DFT results

[DFT-PBEsol] NiSn2Zn (P-3m1): volume of the conventional unit cell (4 atoms) = 74.69 Å³
[DFT (r2SCAN)] tetragonal potassium bifluoride: unit-cell volume (16 atoms) = 210.8 Å³
[DFT (r2SCAN)] ZnSiO2 (P1): volume of the unit cell = 1134 Å³, number of atoms in the cell = 80, volume per atom = 14.17 Å³
[rMS-RPBEl] SrMg3SnN4 (Cm): cell volume V = 262.7 Å³, number of formula units Z = 2
[PW91] Mg3AsP (Cmme): unit cell volume (20 atoms) = 456.3 Å³
[SevenNet-0+D3(BJ) (machine-learned potential)] ClLaSe (Pmmn) (remark: doubtful: it relaxed to a cell whose proportions differ from the given one's by over 8%): cell volume (Z = 2) = 176.0 Å³, volume per atom = 29.33 Å³
[SCAN] B2 TiAl (Pm-3m): cell volume V (2 atoms) = 31.75 Å³
[r2SCAN-L] zinc-blende AlP (F-43m): unit cell volume (Z = 4) = 163.0 Å³
[DFT-PBEsol] AgSSe2SrY (Cmcm): cell volume = 565.1 Å³, number of atoms in the cell = 24
[DFT-PBEsol] indium phosphate (InPO4) (F-43m): cell volume V = 537.8 Å³, number of formula units Z = 4
[DFT-PBEsol] zinc germanate (Zn2GeO4) (Imma): cell volume V (Z = 8) = 590.2 Å³
[DFT (LDA)] β-tin nitride: unit-cell volume = 229.4 Å³, number of formula units Z = 2, volume per atom = 16.38 Å³
[r2SCAN+rVV10] AlNiS4Sc (Pnma): unit cell volume = 533.7 Å³, number of formula units Z = 4
[vdW-DF-C09] In2Ga2Sb3As (R3m): unit-cell volume (hexagonal axes) = 741.1 Å³, number of atoms in the cell = 24
[r2SCAN+U] Cs4Li2Cu4CoAlF24 (P2/m): unit cell volume = 517.3 Å³, number of formula units Z = 1
[DFT-PBEsol] SrO (P63/mmc): unit-cell volume = 66.60 Å³, number of formula units Z = 2